Simulation summary

DFT-r2SCAN run on gallium nitride (GaN) finished: hole effective mass in the Fröhlich model = 1.3 m0, Fröhlich-model mass m* of conduction electrons = 0.19 m0
DFT-r2SCAN run on GeTe in Pnma finished: hole effective mass in the Fröhlich model = 0.27 m0, Fröhlich-model mass m* of conduction electrons = 0.33 m0
DFT-r2SCAN run on In3AlP4 in P-43m, #215 finished: hole effective mass in the Fröhlich model = 0.69 m0, Fröhlich-model mass m* of conduction electrons = 0.14 m0